V3IrB4 (I-4m2, tetragonal) was studied in r2SCAN meta-GGA, where its cell volume V (16 atoms) equals 146.6 Å³.
Within r2SCAN meta-GGA, vacancy-ordered double perovskite rubidium hexachlorostannate is found to have a unit cell volume of 1054 Å³ and a number of formula units Z of 4.
Within r2SCAN meta-GGA, Sr2Au6Zn3 (R-3c, rhombohedral) is found to have a cell volume (hexagonal axes, 66 atoms) of 1352 Å³ and a volume per atom of 20.48 Å³.
Within r2SCAN meta-GGA, AcTiO3Cl (C2/m) is found to have a unit-cell volume of 423.6 Å³, a number of atoms in the cell of 24 and a volume per atom of 17.65 Å³.
Within r2SCAN meta-GGA, HfZrSi2 (Pmn21, orthorhombic) is found to have a unit-cell volume of 138.3 Å³, a number of formula units Z of 2 and a volume per atom of 17.29 Å³.
Within EAM (force field), TaPt3Ni (C2/c, monoclinic) is found to have a unit cell volume (Z = 4) of 292.8 Å³.
Ti2Ga (Cmcm, orthorhombic) was studied in DFT (PBEsol), where its unit cell volume equals 188.0 Å³, its number of formula units Z equals 4 and its volume per atom equals 15.67 Å³.
CsRbPdHgI6 (P4/nmm, tetragonal) was studied in DFT (PBE), where its unit cell volume (20 atoms) equals 892.0 Å³.
Within r2SCAN meta-GGA, K2SrIn7 (Cmcm) is found to have a cell volume V (40 atoms) of 1208 Å³.
Within r²SCAN+rVV10, Ti(NH3)2(CH4)F4·H2O (P1, triclinic) is found to have a unit cell volume (Z = 1) of 188.8 Å³.
CsYCl2Br2 (R3m, rhombohedral) was studied in r2SCAN meta-GGA, where its unit-cell volume (hexagonal axes, Z = 3) equals 620.7 Å³.
ordered AlP0.5As0.25Sb0.25 (Pmm2, orthorhombic) was studied in PET-MAD-S 1.6 (machine-learned potential), where its unit cell volume (8 atoms) equals 185.4 Å³.
Within PET-OMat-S (machine-learned potential), In4NSb3 (R3m) is found to have a unit cell volume (hexagonal axes, Z = 3) of 749.4 Å³.
Within MACE-MPA-0 (machine-learned potential), Mn6IrNiN2 (P4/mmm, tetragonal) is found to have a unit cell volume (Z = 1) of 109.4 Å³ and a volume per atom of 10.94 Å³.
Within r2SCAN meta-GGA, ScPSe (P4/nmm, tetragonal) is found to have a volume of the conventional unit cell of 109.6 Å³ and a number of formula units Z of 2.
B7N2P3As2 (Imm2, orthorhombic) was studied in GFN1-xTB (tight binding), where its volume of the conventional unit cell equals 295.3 Å³, its number of formula units Z equals 2 and its volume per atom equals 10.55 Å³.
Co2FeSi (Fm-3m) was studied in PET-OMat-S (machine-learned potential), where its cell volume (Z = 4) equals 177.3 Å³.
CsLaSnSe4 (P21, monoclinic) was studied in r²SCAN+rVV10, where its unit cell volume (14 atoms) equals 474.5 Å³.
Within HSE06 hybrid DFT, CdAl2SiN4 (Pmn21, orthorhombic) is found to have a unit cell volume (Z = 2) of 177.3 Å³.
Within r2SCAN meta-GGA, Sr10(AsO4)6S (P-3, trigonal) is found to have a cell volume of 648.2 Å³ and a number of formula units Z of 1.
Within PET-OMat-S (machine-learned potential), YNi4Si6 (I-42m) is found to have a cell volume V (Z = 2) of 312.1 Å³.
Within vdW-DF-cx, monoclinic yttrium oxide (C2/m, monoclinic) is found to have a unit cell volume of 409.4 Å³ and a number of atoms in the cell of 30.
Within AM05, SrHfO3 (strontium hafnate) (Imma, orthorhombic) is found to have a cell volume (20 atoms) of 271.5 Å³.
SrTa2Nb2O11 (Cm, monoclinic) was studied in r2SCAN meta-GGA, where its conventional cell volume (32 atoms) equals 499.2 Å³.
Within r²SCAN+rVV10, Rb2(BF4)(HF2) (R3m, rhombohedral) is found to have a volume of the unit cell (hexagonal axes) of 507.3 Å³ and a number of atoms in the cell of 30.
ordered Ca0.5Ba0.5S (R-3m, rhombohedral) was studied in rSCAN, where its cell volume V (hexagonal axes, 12 atoms) equals 335.6 Å³.
SrMgTl (Imm2) was studied in r2SCAN meta-GGA, where its volume of the unit cell equals 367.9 Å³, its number of formula units Z equals 4 and its volume per atom equals 30.66 Å³.
Within DFT (PBEsol), GaAsO4 (I-4) is found to have a unit cell volume of 196.3 Å³ and a number of formula units Z of 2.
Within DFT (PBEsol), scheelite SrWO4 (I41/a) is found to have a unit cell volume of 345.8 Å³, a number of formula units Z of 4 and a volume per atom of 14.41 Å³.
Within DFT (PBEsol), Cu7Pb (I4/mmm) is found to have a unit-cell volume of 208.6 Å³ and a number of atoms in the cell of 16.
Cs2PtF6 (cesium hexafluoroplatinate(IV)) (Fm-3m, cubic) was studied in HSE06 hybrid DFT, where its volume of the unit cell (36 atoms) equals 771.4 Å³.
Within r²SCAN+U+rVV10, LiTlMnBr4 (I-4) is found to have a volume of the unit cell of 436.1 Å³, a number of formula units Z of 2 and a volume per atom of 31.15 Å³.